{"compound": "Ba2ZrPbO6", "space_group": "P4/mmm", "method": "DFT (r2SCAN)", "cell volume V [Å³]": 152.8, "number of atoms in the cell": 10}
{"compound": "cubic rubidium tetrahydridoborate", "space_group": "F-43m", "method": "DFT (LDA)", "unit cell volume (Z = 4) [Å³]": 296.4}
{"compound": "SrSeO4", "space_group": "P21/c", "method": "r²SCAN+rVV10", "volume of the conventional unit cell [Å³]": 343.7, "number of formula units Z": 4, "volume per atom [Å³]": 14.32}
{"compound": "CuPt-ordered InGaP2", "method": "DFT-PBEsol", "unit cell volume (hexagonal axes) [Å³]": 272.5, "number of formula units Z": 3}
{"compound": "Mg3ZnO4", "space_group": "Pmmm", "method": "PET-OMAD-S (machine-learned potential)", "unit-cell volume [Å³]": 75.72, "number of formula units Z": 1}
{"compound": "nitrate of potash phase IV", "space_group": "Pnma", "method": "PET-OMAD-S (machine-learned potential)", "cell volume (20 atoms) [Å³]": 313.9}
{"compound": "YBC", "space_group": "Cmcm", "method": "DFT (r2SCAN)", "volume of the unit cell (12 atoms) [Å³]": 156.0, "volume per atom [Å³]": 13.00}
{"compound": "MoW3N2", "space_group": "Pmm2", "method": "SevenNet-0 (machine-learned potential)", "unit cell volume [Å³]": 73.76, "number of formula units Z": 1}
{"compound": "ordered Ga0.5Al0.5P", "space_group": "P3m1", "method": "DFT-PBE", "volume of the unit cell (4 atoms) [Å³]": 84.47}
{"compound": "germanium carbide", "space_group": "P63/mmc", "method": "GFN1-xTB (tight binding)", "remark": "doubtful: it relaxed to a cell whose proportions differ from the given one's by over 8%", "cell volume [Å³]": 82.62, "number of atoms in the cell": 4}
{"compound": "CaHfO2S", "space_group": "P4/mmm", "method": "SevenNet-l3i5 (machine-learned potential)", "unit cell volume [Å³]": 86.05, "number of atoms in the cell": 5, "volume per atom [Å³]": 17.21}
{"compound": "Rb2MnCl5Br", "space_group": "I4mm", "method": "DFT-PBEsol", "unit cell volume [Å³]": 483.6, "number of formula units Z": 2, "volume per atom [Å³]": 26.87}
{"compound": "VMo2P3", "space_group": "P63/mmc", "method": "DFT (r2SCAN)", "conventional cell volume (12 atoms) [Å³]": 168.5}
{"compound": "Sr2MgZn", "space_group": "R3m", "method": "DFT (LDA)", "remark": "doubtful: it relaxed to a cell whose proportions differ from the given one's by over 8%", "unit cell volume (hexagonal axes) [Å³]": 415.6, "number of formula units Z": 3}
{"compound": "Ti2CuZn", "space_group": "Fm-3m", "method": "DFT (r2SCAN)", "cell volume [Å³]": 239.0, "number of atoms in the cell": 16}
{"compound": "CdSn5O6", "space_group": "Cm", "method": "DFT (LDA)", "unit-cell volume (24 atoms) [Å³]": 399.5}
{"compound": "Mg2TeO5", "space_group": "Cmcm", "method": "MACE-MPA-0 (machine-learned potential)", "cell volume [Å³]": 400.9, "number of formula units Z": 4}
{"compound": "Cd3IrAu2", "space_group": "P4/mmm", "method": "r²SCAN+D3(BJ)-ATM", "conventional cell volume [Å³]": 106.7, "number of atoms in the cell": 6}
{"compound": "CSi3", "space_group": "Cm", "method": "PET-OMAD-S (machine-learned potential)", "unit cell volume (Z = 4) [Å³]": 230.4}
{"compound": "AgCuZnGaSe4", "space_group": "I-4", "method": "r²SCAN+rVV10", "unit-cell volume [Å³]": 363.2, "number of formula units Z": 2}
{"compound": "ordered Mg0.5Zn0.5Se", "space_group": "Cm", "method": "PBE+D4", "unit-cell volume [Å³]": 396.0, "number of atoms in the cell": 16}
{"compound": "Mg6Rh5", "space_group": "I4/mmm", "method": "DFT (r2SCAN)", "unit cell volume [Å³]": 336.6, "number of atoms in the cell": 22, "volume per atom [Å³]": 15.30}
{"compound": "ScIn5S9", "space_group": "P63cm", "method": "r²SCAN+rVV10", "conventional cell volume [Å³]": 673.2, "number of atoms in the cell": 30, "volume per atom [Å³]": 22.44}
{"compound": "NiPO4", "space_group": "I41md", "method": "DFT-PBEsol", "cell volume V [Å³]": 201.7, "number of formula units Z": 4}
{"compound": "BaInAlTe4", "space_group": "P4/nbm", "method": "DFT (r2SCAN)", "unit-cell volume (Z = 2) [Å³]": 535.4, "volume per atom [Å³]": 38.24}
{"compound": "AuIn4", "space_group": "Ccce", "method": "hybrid DFT (HSE06)", "conventional cell volume [Å³]": 501.5, "number of atoms in the cell": 20, "volume per atom [Å³]": 25.07}
{"compound": "RhBiSe", "space_group": "P213", "method": "DFT (r2SCAN)", "unit cell volume [Å³]": 255.2, "number of formula units Z": 4}
{"compound": "HgPtS2", "space_group": "I41/a", "method": "r²SCAN+rVV10", "unit cell volume (32 atoms) [Å³]": 644.2}
{"compound": "KNaZr2O6", "space_group": "Cm", "method": "SevenNet-0 (machine-learned potential)", "conventional cell volume (20 atoms) [Å³]": 291.9}
{"compound": "YAuS2", "space_group": "R-3m", "method": "DFT-PBEsol", "conventional cell volume (hexagonal axes, Z = 3) [Å³]": 311.7, "volume per atom [Å³]": 25.97}
{"compound": "LiNbO3-type TiFeO3", "method": "DFT (r2SCAN)", "unit cell volume (hexagonal axes) [Å³]": 309.0, "number of formula units Z": 6, "volume per atom [Å³]": 10.30}
{"compound": "Sr2Cu2HfSe5", "space_group": "C2/m", "method": "DFT (r2SCAN)", "conventional cell volume [Å³]": 467.2, "number of atoms in the cell": 20, "volume per atom [Å³]": 23.36}